Calculated properties

CaTa4O11 (P6322); r2SCAN meta-GGA; electron polaron level below the CBM: 0.85 eV; electron self-trapping energy: 0.26 eV; energy level below the CBM of an electron self-trapped on Ta: 0.85 eV
BaZn₂(BO₃)₂ (P2₁2₁2₁, #19); r2SCAN meta-GGA; electron polaron level below the CBM: 2.70 eV; electron self-trapping energy: 0.33 eV